DFT results

## C14H14N12O6Zn (space group P-1), missing H atom, site multiplicity 2, Wyckoff letter i, coordinates 0.1, 0.56, 0.29
r2SCAN+rVV10 with HSE06 band edges results
E(+/0) - E_VBM: 0.52 eV
donor ionization energy (+/0): 3.62 eV
acceptor ionization energy (0/-): 3.03 eV
E_CBM - E(0/-): 1.11 eV

## RbAcTa2O7 (space group P4/mmm)
r2SCAN shifted to the HSE06 gap results
zero-frequency electronic refractive index: 1.93
electronic dielectric constant: 3.72
index of refraction n for 589 nm light: 1.96
long-wavelength birefringence: 0.051
Δn at 589 nm: 0.050
Abbe number Vd: 40

## Sc6AuIn5 (space group Cmmm)
r²SCAN results
Sc–In nearest-neighbor distance: 3.04 angstrom
Sc–Au nearest-neighbor distance: 3.05 angstrom

## AgSe2O5 (space group C2/c), -4.5% isotropic strain within the (001) plane
rev-vdW-DF2 results
E(ε) − E(0): 13.48 meV atom⁻¹
half-trace of the in-plane stress tensor (compression negative): -2.972 GPa